Within r2SCAN+D3, a-Ge35Sb7Te58 (remark: a learned potential made the glass) is found to have a calculated band gap excluding tail states of 0.830 eV.